Calculated properties

Calculations on K2AgIrCl6 [P-3m1] with an independent-particle absorption spectrum (r2SCAN+rVV10, shifted to HSE06's gap) yield a calculated blueshift of the optical absorption onset from the electronic band gap of 0.44 eV, a 589 nm birefringence of 0.045 and a refractive index n (λ = 589 nm) of 1.84.